DFT results

Compound & Space group & Functional & Computed least direct gap [eV] \\
\hline
Na3In2RhO6 & C2/m & r²SCAN & 2.11 \\